DFT results

r²SCAN gives CaAgI₃ in No. 164 a formation energy per atom of -1.24 eV/atom.
r²SCAN gives Cs₃V₂O₅F₄ in No. 1 an energy relative to competing phases of 49 meV per atom.
r²SCANh predicts that Mg₂P₃I in No. 15 has a computed Eg of 2.48 eV.
DD-r²SCANH with spin-orbit coupling gives RbTlO in C2/m a DD-r²SCANH direct–fundamental gap difference Eg,dir − Eg of 0.64 eV.